crystal & symmetry & functional & result \\
\hline
F6 H1 Hg1 Na2 & Pnnm, no. 58 & DFT (r2SCAN) & field gradient Vzz (Na) -0.44 ×10²¹ V/m²; field gradient's asymmetry (Na) 0.89; quadrupole coupling size (Na) 1.12 MHz; highest NQR line (Na) 0.627 MHz; field gradient Vzz (H) 0.66 ×10²¹ V/m²; field gradient's asymmetry (H) 0.10 \\
O7 Pb3 Ru1 & Cmmm, no. 65 & DFT (r2SCAN) & field gradient Vzz (Ru) -5.98 ×10²¹ V/m²; field gradient's asymmetry (Ru) 0.14; quadrupole coupling size (Ru) 66.5 MHz; highest NQR line (Ru) 19.9 MHz \\
Mo1 S4 Se4 W3 & P3m1, no. 156 & r2SCAN+rVV10 & field gradient Vzz (Mo) -5.92 ×10²¹ V/m²; field gradient's asymmetry (Mo) 0.00; quadrupole coupling size (Mo) 3.15 MHz; highest NQR line (Mo) 0.944 MHz \\
B6 Ba6 O18 Sr1 Zr1 & R-3, no. 148 & DFT (r2SCAN) & field gradient Vzz (B) 2.59 ×10²¹ V/m²; field gradient's asymmetry (B) 0.36; quadrupole coupling size (B) 2.55 MHz; highest NQR line (B) 1.30 MHz \\
Bi1 Sc1 Te1 Y1 & R3m, no. 160 & r2SCAN+rVV10 & field gradient Vzz (Y) -1.66 ×10²¹ V/m²; field gradient's asymmetry (Y) 0.00; field gradient Vzz (Sc) -0.36 ×10²¹ V/m²; field gradient's asymmetry (Sc) 0.00; quadrupole coupling size (Sc) 1.90 MHz; highest NQR line (Sc) 0.408 MHz \\
B1 Ge3 Tb5 & P6_3/mcm, no. 193 & DFT (r2SCAN) & field gradient Vzz (Ge) 8.57 ×10²¹ V/m²; field gradient's asymmetry (Ge) 0.29; quadrupole coupling size (Ge) 40.6 MHz; highest NQR line (Ge) 6.72 MHz; field gradient Vzz (B) 0.58 ×10²¹ V/m²; field gradient's asymmetry (B) 0.00 \\
CaLaPd2Al4 & Amm2 & DFT (r2SCAN) & field gradient Vzz (Ca) -2.84 ×10²¹ V/m²; field gradient's asymmetry (Ca) 0.74; quadrupole coupling size (Ca) 2.81 MHz; highest NQR line (Ca) 0.566 MHz; field gradient Vzz (La) 13.2 ×10²¹ V/m²; field gradient's asymmetry (La) 0.73 \\
Hf2 In3 Mg1 & Cmmm, no. 65 & DFT (r2SCAN) & field gradient Vzz (Mg) 1.38 ×10²¹ V/m²; field gradient's asymmetry (Mg) 0.63; quadrupole coupling size (Mg) 6.66 MHz; highest NQR line (Mg) 1.87 MHz; field gradient Vzz (Hf) 9.91 ×10²¹ V/m²; field gradient's asymmetry (Hf) 0.29 \\
Au1 Ca1 In1 & P-6m2, no. 187 & DFT (r2SCAN) & field gradient Vzz (Ca) -0.34 ×10²¹ V/m²; field gradient's asymmetry (Ca) 0.00; quadrupole coupling size (Ca) 0.339 MHz; highest NQR line (Ca) 0.073 MHz; field gradient Vzz (In) 19.2 ×10²¹ V/m²; field gradient's asymmetry (In) 0.00 \\
Ru2ZrAl & P4/mmm & DFT (r2SCAN) & field gradient Vzz (Ru) -2.51 ×10²¹ V/m²; field gradient's asymmetry (Ru) 0.00; quadrupole coupling size (Ru) 27.9 MHz; highest NQR line (Ru) 8.38 MHz; field gradient Vzz (Zr) -1.39 ×10²¹ V/m²; field gradient's asymmetry (Zr) 0.00 \\
Au1 Br1 Cs2 F8 & Immm, no. 71 & DFT (r2SCAN) & field gradient Vzz (Cs) -4.63 ×10²¹ V/m²; field gradient's asymmetry (Cs) 0.28; quadrupole coupling size (Cs) 0.384 MHz; highest NQR line (Cs) 0.082 MHz; field gradient Vzz (Br) -158 ×10²¹ V/m²; field gradient's asymmetry (Br) 0.01 \\
Ir2 Rh1 Zr1 & P4/mmm, no. 123 & DFT (r2SCAN) & field gradient Vzz (Zr) -1.75 ×10²¹ V/m²; field gradient's asymmetry (Zr) 0.00; quadrupole coupling size (Zr) 7.43 MHz; highest NQR line (Zr) 2.23 MHz; field gradient Vzz (Rh) -2.95 ×10²¹ V/m²; field gradient's asymmetry (Rh) 0.00 \\
Ba4RhS & C2/m & r2SCAN+rVV10 & field gradient Vzz (Rh) 5.47 ×10²¹ V/m²; field gradient's asymmetry (Rh) 0.24; field gradient Vzz (S) -1.23 ×10²¹ V/m²; field gradient's asymmetry (S) 0.05; quadrupole coupling size (S) 2.06 MHz; highest NQR line (S) 1.03 MHz \\
Al2 Ni4 Sc1 Ta1 & P4/mmm, no. 123 & DFT (r2SCAN) & field gradient Vzz (Sc) -0.40 ×10²¹ V/m²; field gradient's asymmetry (Sc) 0.00; quadrupole coupling size (Sc) 2.11 MHz; highest NQR line (Sc) 0.451 MHz; field gradient Vzz (Ta) 1.02 ×10²¹ V/m²; field gradient's asymmetry (Ta) 0.00 \\
Ba5 Pt3 Sr1 & P2/m, no. 10 & DFT (r2SCAN) & field gradient Vzz (Sr) 5.07 ×10²¹ V/m²; field gradient's asymmetry (Sr) 0.64; quadrupole coupling size (Sr) 37.4 MHz; highest NQR line (Sr) 6.02 MHz \\
B2 O6 Rb1 Ta1 & Pmn2_1, no. 31 & DFT (r2SCAN) & field gradient Vzz (Rb) 2.19 ×10²¹ V/m²; field gradient's asymmetry (Rb) 0.42; quadrupole coupling size (Rb) 7.08 MHz; highest NQR line (Rb) 3.65 MHz; field gradient Vzz (Ta) -17.4 ×10²¹ V/m²; field gradient's asymmetry (Ta) 0.26 \\
Eu1 Ga2 Ir1 & Cmcm, no. 63 & DFT (r2SCAN) & field gradient Vzz (Eu) -13.7 ×10²¹ V/m²; field gradient's asymmetry (Eu) 0.79; quadrupole coupling size (Eu) 298 MHz; highest NQR line (Eu) 81.7 MHz; field gradient Vzz (Ga) 7.57 ×10²¹ V/m²; field gradient's asymmetry (Ga) 0.04 \\
Ba2 Cd1 Ce1 Se5 & Cmc2_1, no. 36 & r2SCAN+rVV10 & field gradient Vzz (Cd) 14.0 ×10²¹ V/m²; field gradient's asymmetry (Cd) 0.46 \\
Ir1 Ni1 Rh2 & I4/mmm, no. 139 & DFT (r2SCAN) & field gradient Vzz (Ni) -3.94 ×10²¹ V/m²; field gradient's asymmetry (Ni) 0.01; quadrupole coupling size (Ni) 15.4 MHz; highest NQR line (Ni) 7.71 MHz; field gradient Vzz (Rh) 0.87 ×10²¹ V/m²; field gradient's asymmetry (Rh) 0.16 \\
N4 Na2 Nb1 P1 & I-4, no. 82 & DFT (r2SCAN) & field gradient Vzz (Nb) -1.98 ×10²¹ V/m²; field gradient's asymmetry (Nb) 0.00; quadrupole coupling size (Nb) 15.3 MHz; highest NQR line (Nb) 2.55 MHz; field gradient Vzz (P) 0.086 ×10²¹ V/m²; field gradient's asymmetry (P) 0.00 \\
Ca1 Cl6 K1 Tl1 & P-31c, no. 163 & r2SCAN+rVV10 & field gradient Vzz (Ca) 0.54 ×10²¹ V/m²; field gradient's asymmetry (Ca) 0.00; quadrupole coupling size (Ca) 0.535 MHz; highest NQR line (Ca) 0.115 MHz; field gradient Vzz (Cl) 12.3 ×10²¹ V/m²; field gradient's asymmetry (Cl) 0.38 \\
As1 Cs1 O4 Tl2 & Imm2, no. 44 & DFT (r2SCAN) & field gradient Vzz (Cs) 5.52 ×10²¹ V/m²; field gradient's asymmetry (Cs) 0.73; quadrupole coupling size (Cs) 0.458 MHz; highest NQR line (Cs) 0.092 MHz; field gradient Vzz (Tl) -9.86 ×10²¹ V/m²; field gradient's asymmetry (Tl) 0.45 \\
La2YGaC & P4/mmm & DFT (r2SCAN) & field gradient Vzz (La) -32.1 ×10²¹ V/m²; field gradient's asymmetry (La) 0.12; quadrupole coupling size (La) 160 MHz; highest NQR line (La) 34.2 MHz; field gradient Vzz (Y) -26.3 ×10²¹ V/m²; field gradient's asymmetry (Y) 0.00 \\
Co1 Ir4 La2 P3 & P-4m2, no. 115 & DFT (r2SCAN) & field gradient Vzz (La) -2.22 ×10²¹ V/m²; quadrupole coupling size (La) 11.1 MHz; highest NQR line (La) 2.37 MHz; field gradient Vzz (Co) -5.86 ×10²¹ V/m²; field gradient's asymmetry (Co) 0.00 \\